{"compound": "ZrTi2Pd4Sb4", "space_group": "Pm", "method": "DFT-HSE06", "calculated VBM–CBM gap [eV]": 0.00}
{"compound": "Ba7CoV6O21Cl4", "space_group": "Cmcm", "method": "DFT-HSE06", "highest Co on-site moment magnitude within atom-centered spheres [μB]": 2.63}
{"compound": "Ba2Cu6As5", "space_group": "I4/mmm", "method": "DFT-r2SCAN", "optical dielectric constant (real part, 633 nm)": -0.91, "imaginary part of the dielectric constant at a wavelength of 633 nm": 5.5}
{"compound": "Zr3TaSi2", "space_group": "Fmm2", "system": "(111) slab", "method": "DFT-r2SCAN", "surface formation energy [J/m²]": 2.18}
{"compound": "Ca2Co2GeN", "space_group": "Immm", "method": "DFT-r2SCAN", "shear modulus μ [GPa]": 41.5, "Young's modulus [GPa]": 107, "lateral contraction ratio ν": 0.29, "crystal density [g/cm³]": 4.57, "bulk modulus (K) [GPa]": 77.5, "universal anisotropy": 2.2}
{"compound": "RuCu2Zn5", "space_group": "I4/mmm", "method": "DFT-r2SCAN", "CIE L*": 75, "CIELAB a*": 6, "CIELAB b*": -4, "CIELAB chroma C*": 7}
{"compound": "PdNiGe", "space_group": "P4/nmm", "system": "Au dopant on a Pd site, 12.5% Au doping", "method": "DFT-HSE06", "D(E) averaged from about 0.4 eV below to about 0.4 eV above E_F [states/eV per atom]": 0.228}
{"compound": "Ca5Sn2As6", "space_group": "Pbam", "system": "H in an interstitial position", "method": "DFT-HSE06", "remark": "further charges may be stable", "(+1/-1) defect level above the top of the valence band [eV]": 0.79, "(+1/-1) defect level below the bottom of the conduction band [eV]": 0.01}
{"compound": "DyPd2Si2", "space_group": "I4/mmm", "method": "DFT-r2SCAN", "ρλ along the worst axis [×10⁻¹⁶ Ω m²]": 14.6}
{"compound": "YbGa", "space_group": "Pm-3m", "method": "DFT-r2SCAN", "dν/dP of the highest-wavenumber mode [cm-1/GPa]": 4.3, "Grüneisen parameter of the highest-frequency mode": 1.70, "min. Grüneisen γ (modes ≥ 50 cm-1)": 1.7, "bulk modulus (K) [GPa]": 54}
{"compound": "CaLa2Zn", "space_group": "P4mm", "method": "DFT-PBEsol", "min. optical phonon freq. at Γ (imag. as negative) [cm-1]": 62.40, "basal-plane ρ_e-ph at room temperature [μΩ·cm]": 78.30, "phonon contribution to the c-axis resistivity at room temperature [μΩ·cm]": 94.93, "e-ph coupling constant": 0.960, "electron mean free path at room temperature [nm]": 1.966}
{"compound": "Ba2CuF6", "space_group": "Cmce", "system": "(001) slab, top layer half a plane of F, then F, from the bulk band edges", "method": "DFT-r2SCAN", "E_vac − E_VBM [eV]": 6.13}
{"compound": "α-Na2Si2O5", "system": "for T = 300 K", "method": "DFT-r2SCAN", "median v_g of heat-carrying phonons [km/s]": 2.8}
{"compound": "K2CaCd2O4", "space_group": "C2/m", "method": "r²SCAN shifted to the HSE06 gap", "RI (long-wavelength limit)": 1.87, "electronic part of the relative permittivity (ε_el)": 3.50, "index of refraction at 589 nm": 1.95, "Δn(λ → ∞)": 0.218, "Δn at 589 nm": 0.258, "optical absorption edge at 1 μm⁻¹ (direct transitions only) [eV]": 2.73}
{"compound": "RbPH", "space_group": "P1", "method": "RS-DDH", "calculated direct band gap [eV]": 3.881}
{"compound": "Zr2GeSiAsTe", "space_group": "P4/nmm", "method": "DFT-r2SCAN", "net magnetization [μB per atom]": 0.00}
{"compound": "Cs2SCl6", "space_group": "Fm-3m", "method": "r²SCAN+rVV10", "S–Cl nearest-neighbor distance [Å]": 2.34, "Cs–Cl nearest-neighbor distance [Å]": 3.58}
{"compound": "La3Pd7Si4", "space_group": "C2/m", "method": "DFT-r2SCAN", "Pd–Si nearest-neighbor distance [Å]": 2.44, "La–Pd nearest-neighbor distance [Å]": 3.05, "La–Si nearest-neighbor distance [Å]": 3.07}
{"compound": "CsCuAlF6", "space_group": "Imma", "method": "r²SCAN shifted to the HSE06 gap", "index of refraction along a at a wavelength of 589 nm": 1.48, "n_b(589 nm)": 1.44, "n_c(589 nm)": 1.44}
{"compound": "Fe3CoAs4", "space_group": "Pm", "method": "DFT-r2SCAN", "number of 3d electrons per iron atom in filled states": 6.9, "E_F-referenced center of mass of the occupied Fe 3d partial DOS [eV]": -2.59, "number of 3d electrons per cobalt atom in filled states": 8.0, "E_F-referenced center of mass of the occupied Co 3d partial DOS [eV]": -2.07, "number of 4s electrons per arsenic atom in filled states": 1.7, "E_F-referenced center of mass of the occupied As 4s partial DOS [eV]": -12.02}
{"compound": "stannite Ag2CdGeSe4", "space_group": "I-42m", "method": "DFT-HSE06", "calculated minimum direct band gap [eV]": 0.88}
{"compound": "AgInSnSe4", "space_group": "I-4", "method": "r²SCAN+rVV10 and r²SCAN", "single-crystal elastic constant C11 [GPa]": 43.8, "single-crystal elastic constant C12 [GPa]": 24.6, "single-crystal elastic constant C13 [GPa]": 28.4, "single-crystal elastic constant C33 [GPa]": 46.8, "single-crystal elastic constant C44 [GPa]": 22.1, "single-crystal elastic constant C66 [GPa]": 22.0}
{"compound": "Sc2AsBi", "space_group": "R-3m", "method": "DFT-r2SCAN", "ΔH_f [eV per atom]": -1.21}
{"compound": "Hf2Ni2AlAs", "space_group": "I-42d", "system": "+2% uniaxial strain along [001]", "method": "DFT-PBEsol", "calculated VBM–CBM gap [eV]": 0.43}